Computed values

[r²SCAN] BiP₂O₇ (space group P2₁/c): Bi-site Vzz = -10.6 ×10²¹ V/m², EFG asymmetry parameter η at the Bi site = 0.97, magnitude of the Bi quadrupole coupling constant = 108 MHz, highest zero-field quadrupole resonance frequency of the Bi nuclei = 16.6 MHz
[HSEsol] LiAuC2 (space group P-6m2): calculated E_gap = 2.00 eV
[r²SCAN] YCo₃B₂ (space group P6/mmm): average net Bader charge per Y atom = 1.62 e, average net Bader charge per Co atom = -0.21 e, average net Bader charge per B atom = -0.50 e
[r²SCAN] MnIr₃Al₂ (space group P4/mmm): maximum sphere-projected spin moment = 3.90 Bohr magnetons